Computed values

[HSEsol] rhombohedral Al2TeS2 (R3m, rhombohedral): calculated minimum direct band gap = 2.90 eV, density = 3.61 g/cm^3, energy above the lowest-energy combination of other phases = 120 meV per atom
[r²SCAN+rVV10] tetragonal Ni2KTe2 (I4/mmm, tetragonal) (remark: the magnetic order is undecided): net spin moment = 0.00 μB per atom
[PBEsol] cubic Rh2NaGe (Fm-3m, cubic): net spin moment = 0.00 μB per atom
[PBE+U] trigonal CoZnAgF6 (P-31c, trigonal): net spin moment = 0.44 μB per atom